LiPaS$_{3}$ (C2/m)
functional: r2SCAN + spin-orbit coupling
magnitude of the valence-band spin splitting: 0.00 meV
valence-band spin-splitting strength α$_{v}$: 0.00 eV Å
spin splitting Δ$_{CB}$: 0.00 meV
linear spin-splitting coefficient of the conduction band: 0.00 eV Å

NbO(AsO$_{4}$) (P4/n)
functional: r2SCAN + spin-orbit coupling
magnitude of the valence-band spin splitting: 0.00 meV
valence-band spin-splitting strength α$_{v}$: 0.00 eV Å
spin splitting Δ$_{CB}$: 0.00 meV
linear spin-splitting coefficient of the conduction band: 0.00 eV Å

tetragonal TlS (I4/mcm)
functional: r2SCAN + spin-orbit coupling
magnitude of the valence-band spin splitting: 0.00 meV
valence-band spin-splitting strength α$_{v}$: 0.00 eV Å
spin splitting Δ$_{CB}$: 0.00 meV
linear spin-splitting coefficient of the conduction band: 0.00 eV Å

Rb2PtTeS (Imm2)
functional: r2SCAN + spin-orbit coupling
magnitude of the valence-band spin splitting: 10 meV
spin splitting Δ$_{CB}$: 150 meV

C$_{18}$H$_{32}$CdN$_{6}$O$_{6}$S$_{2}$ (P-1)
functional: r2SCAN + spin-orbit coupling
magnitude of the valence-band spin splitting: 0.00 meV
valence-band spin-splitting strength α$_{v}$: 0.00 eV Å
spin splitting Δ$_{CB}$: 0.00 meV
linear spin-splitting coefficient of the conduction band: 0.00 eV Å

Ti3Pt4Bi2Sb2 (I-42m)
functional: r2SCAN + spin-orbit coupling
magnitude of the valence-band spin splitting: 7 meV
valence-band spin-splitting strength α$_{v}$: 0.26 eV Å
spin splitting Δ$_{CB}$: 0.00 meV
linear spin-splitting coefficient of the conduction band: 0.09 eV Å

C22H10Cl4N2 (P-1)
functional: r2SCAN + spin-orbit coupling
magnitude of the valence-band spin splitting: 0.00 meV
valence-band spin-splitting strength α$_{v}$: 0.00 eV Å
spin splitting Δ$_{CB}$: 0.00 meV
linear spin-splitting coefficient of the conduction band: 0.00 eV Å

K$_{2}$BiInBr$_{6}$ (R3)
functional: r2SCAN + spin-orbit coupling
magnitude of the valence-band spin splitting: 16 meV
valence-band spin-splitting strength α$_{v}$: 0.44 eV Å
spin splitting Δ$_{CB}$: 92 meV
linear spin-splitting coefficient of the conduction band: 0.98 eV Å